Simulation summary

Q: What does vdW-DF3-opt1 give for BSe [Fmm2, No. 42]?
A: The unit cell volume (16 atoms) is 261.5 Å³.

Q: What does r2SCAN give for Sc5BiSiSe3S2 [Cm]?
A: The unit cell volume is 524.9 Å³, the number of formula units Z is 2 and the volume per atom is 21.87 Å³.

Q: What does r2SCAN give for Cs2NaTcCl6 [Fm-3m, No. 225]?
A: The unit cell volume (Z = 4) is 1118 Å³.

Task: estimate the SevenNet-0 (machine-learned potential) result for brookite TiO2 [Pbca, No. 61].
Answer: volume of the unit cell (24 atoms) 265.5 Å³ and volume per atom 11.06 Å³

Task: estimate the PBEsol result for Ba2AgN [R3m].
Answer: volume of the conventional unit cell (hexagonal axes, 12 atoms) 333.5 Å³

Task: estimate the EAM (force field) result for Ta3W2Mo [P2/m, No. 10].
Answer: volume of the conventional unit cell (6 atoms) 100.9 Å³ and volume per atom 16.81 Å³

Task: estimate the r²SCANh result for SrIr2As2 [P3221, No. 154].
Answer: conventional cell volume 307.0 Å³, number of formula units Z 3 and volume per atom 20.47 Å³

Q: What does HSE06 give for Nb4WCr [P4/mmm, No. 123]?
A: The cell volume V (Z = 1) is 98.54 Å³.